| Formula | Space group | Functional | Result |
|---|---|---|---|
| BaCaHgP2 | #36 | DFT-PBEsol | unit-cell volume (Z = 4) 510.3 Å³; volume per atom 25.51 Å³ |
| rutile zinc fluoride | #136 | DFT-PBE | unit-cell volume (Z = 2) 73.09 Å³ |
| Ba2CdSe3 | #62 | DFT-r2SCAN | unit-cell volume (Z = 4) 760.8 Å³; volume per atom 31.70 Å³ |
| Li2Cd2NAs | #160 | PET-OMat-S (machine-learned potential) | unit-cell volume (hexagonal axes, Z = 3) 306.1 Å³ |
| Mn2CoCuSb2 | R3m | DFT-PBE | unit-cell volume (hexagonal axes) 316.0 Å³; number of atoms in the cell 18 |
| wurtzite indium arsenide | #186 | r2SCAN+rVV10 | unit-cell volume 112.5 Å³; number of atoms in the cell 4 |
| zircon (ZrSiO4) | - | PBE0 | unit-cell volume (24 atoms) 261.1 Å³; volume per atom 10.88 Å³ |
| BaAgNpSe3 | Cmcm | r2SCAN+rVV10 | unit-cell volume (24 atoms) 664.1 Å³ |